Simulation summary

According to PBEsol, TaNb2V3Mn6 (space group #65) (remark: doubtful: it relaxed to a cell whose proportions differ from the given one's by over 8%) has an E_f of -0.22 eV per atom.

At the r²SCAN level, Hf2Ir3Si (space group R-3m) shows a L* value of 77, a CIELAB red-green coordinate a* of 2, a b* coordinate in CIELAB colour space of 1 and a CIE 1976 a,b chroma of 2.

According to r2SCAN and r2SCAN+rVV10, MgCdTe2 (space group #31) has an optical permittivity ε_opt of 5.99, an ionic contribution to the dielectric constant of 2.56, an index of refraction of 2.45, a birefringence magnitude of 0.026, a below-gap reflectance of 0.176 and an electronic polarisability of 20.3 Å³ per formula unit.

At the r2SCAN+rVV10 level, AgAuCl4 (space group #15) shows a principal EFG component Vzz at the Ag site of 3.28 ×10²¹ V/m² and an electric field gradient asymmetry η at the silver nucleus of 0.02.

At the r2SCAN+rVV10 level, Zn3In2S6 (space group #156) shows a shear elastic modulus of 25.5 GPa, a modulus of elasticity in tension of 68.0 GPa, a lateral contraction ratio ν of 0.33, a mass per unit volume of 4.38 g/cm3, a B of 67.7 GPa and a universal anisotropy of 0.38. In the lab, Zn3In2S6 (hexagonal) shows a density of 4.31 g/cm³ (calculated from lattice parameters).

According to r²SCAN, interstitial B in amorphous Nb2O5 (mean over sites, Fermi level at the valence band's top, against α-rhombohedral B) (remark: the same calculation in HSE06 failed its lab check; a learned potential made the glass) has a defect formation energy E_f in the +3 charge state of -9.27 eV, a defect formation energy E_f in the +2 charge state of -6.12 eV and a defect formation energy E_f in the +1 charge state of -3.20 eV.

According to r²SCAN, LaSnF7 (space group #14) (remark: without LO-TO splitting) has a highest optical phonon frequency at Γ of 632 cm⁻¹.

At the LDA level, the (100) surface of SrS3 (space group #41) (16.9 Å film) (remark: doubtful: it includes the strain energy of another functional's geometry) shows a specific surface energy of 0.39 J/m^2.

At the r2SCAN with HSE06 band edges level, Ni on Ge's site in Ca4GeN4 (space group P21/c) (in the growth that favours it most) shows a formation energy at the VBM for charge state 0 of 2.08 eV and a formation energy at the VBM for charge state -1 of 3.69 eV.

At the r²SCAN level, Zr4AuC2S (space group #187) shows an intraband plasma frequency of 3.19 eV, a √⟨v_F²⟩ of 3.71 ×10⁵ m/s, a bulk resistivity × electron mean free path of 21.3 ×10⁻¹⁶ Ω m², a lowest plasma frequency ωp of 2.14 eV, a maximum plasma frequency of 3.60 eV and a ρ × λ (best axis) of 17.8 ×10⁻¹⁶ Ω m².

According to HSE06, CsRb4K3F8 (space group #166) has a calculated Eg^SOC of 7.37 eV.

At the r2SCAN+rVV10 with HSE06 band edges level, a Ti3Ge (110) (I-4)/La2SiO5 (100) (P2_1/c) stack (remark: this method failed a lab check: a barrier's change between two metals on one substrate) shows an n-type Schottky barrier height of 1.66 eV and a p-type Schottky barrier height of 4.58 eV.

According to r²SCAN, DyCo2Ge2 (space group I4/mmm) has an interband imaginary permittivity ε″ at 0.5 eV of 57, an interband imaginary permittivity ε″ at 0.75 eV of 30, an interband imaginary permittivity ε″ at 1 eV of 22, an interband imaginary permittivity ε″ at 1.25 eV of 18, an interband imaginary permittivity ε″ at 1.5 eV of 13 and an interband imaginary permittivity ε″ at 2 eV of 13.

According to r2SCAN+rVV10, amorphous Sb34Ge29Te37 (remark: a learned potential made the glass; this method failed its lab check; its conductivities tend to be low) has an Allen-Feldman thermal conductivity at 600 K of 0.159 W/m·K.

According to r2SCAN+rVV10, Si3N4 (0001) (P6_3/m) on NiSi2 (111) (Fm-3m) (remark: this method missed its lab check) has a total (electronic + ionic) dielectric constant of the film's bulk phase along the interface normal of 7.77 and a clamped-ion bulk permittivity of the film material in the film thickness direction of 4.09.

At the r2SCAN+rVV10 with HSE06 band edges level, a Te vacancy in GaTeCl (space group #58) (remark: further charges may be stable) shows a luminescence band width at room temperature for capture of an electron by the defect with charge +2 of 0.52 eV.

At the r2SCAN+rVV10 level, Ta2IrS6 (space group C2/m) shows an exfoliation energy (E_exf) of 20.9 meV/Å², an exfoliation energy per atom of 68 meV per atom, a monolayer density of states at the Fermi level of 0.14 per eV per atom, a monolayer work function of 4.83 eV and a layer thickness between outermost atomic planes of 3.16 Å.

At the r2SCAN+rVV10 level, I4/m Ti5Te4(110) on P-421m BaSe3(001) (remark: this method failed a lab check: work of separation) shows a work of separation W_sep of 0.946 J/m^2.

At the r2SCAN+rVV10 level, Ba5SbP2 (space group #140) shows an intraband plasma frequency of 0.52 eV, a √⟨v_F²⟩ of 2.19 ×10⁵ m/s, a bulk resistivity × electron mean free path of 424 ×10⁻¹⁶ Ω m², a lowest plasma frequency ωp of 0.44 eV, a maximum plasma frequency of 0.55 eV and a ρ × λ (best axis) of 387 ×10⁻¹⁶ Ω m².

According to r²SCAN, K2Tc3S6 (space group #15) has a mean net atomic charge of K from Bader analysis of 0.83 e, a mean net atomic charge of Tc from Bader analysis of 0.92 e and a mean net atomic charge of S from Bader analysis of -0.74 e.

At the PBEsol+SOC level, TlSb2 (space group #191) (remark: doubtful) shows a ⟨vF⟩ of 9.660 10⁵ m/s.

At the HSE06 + SOC level, hole carriers in Ag2In2SiS6 (space group #9) shows a highest power factor normalised by the relaxation time at room temperature with a Seebeck coefficient of magnitude no less than 100 microvolts per K of 6.1 ×10¹⁰ W/(m K² s).

At the r2SCAN+rVV10 level, CdAl4Sb4S (space group #160) (at 600 K) shows a frequency below which phonons contribute 50% of κL of 50 cm⁻¹ and a frequency below which phonons contribute 90% of κL of 94 cm⁻¹.

According to r2SCAN with HSE06 band edges, vanadium at the Tm position in RbTmO2 (space group #166) has an emission bandwidth at room temperature for hole capture by a center of charge 0 of 0.64 eV.

At the r2SCAN+rVV10 level, Ba2GaBiP (space group P21/m) shows a ρλ along the worst axis of 365 ×10⁻¹⁶ Ω m².

At the OFR2 level, V3Fe4Ga (space group #166) shows a maximum on-site magnetic moment of 1.07 μ_B, a magnetic polarization J of 0.00 T, a magnitude of the spin polarization at the Fermi level of 0.00 % and an energy gain of the FM state over the most stable alternative spin configuration of -5 meV per magnetic atom.

At the PET-MAD-S 1.6 (machine-learned potential) level, SrInF6 (space group #225) (on the lattice of CaInF6) shows a lowest optical-branch frequency at the BZ center (negative for an imaginary mode) of -106.7 cm⁻¹.

At the r²SCAN level, CaIrSn (space group #129) shows a N(E) within ~0.2 eV of EF of 0.452 states/eV per atom.

At the HSE06 level, Cd at the Al position (site 1 of 6) in RuCu3Al6 (space group #156) (1 in 18) (remark: doubtful: it includes the strain energy of another functional's geometry) shows an energy of substitution of 0.87 eV.

At the the study of a defect (r2SCAN+rVV10, against HSE06's band edges, with one trapped carrier's self-interaction removed) level, As at the Se position in Cd5SeS4 (space group #160) shows a defect formation energy at mid-gap under the most favorable growth conditions of 0.95 eV.

At the PET-OMAD-S (machine-learned potential) level, Ti6In2CN (space group #225) shows a mean atomic volume of 14.5 Å³ per atom.

According to r2SCAN+U+rVV10, MnSbF2 (space group #166) has an absorption cross section per unit volume of a small sphere in water from 400 to 700 nm of 15 μm²/μm³ and an absorption cross section per unit volume of a small sphere in water from 700 to 1350 nm of 0.49 μm²/μm³.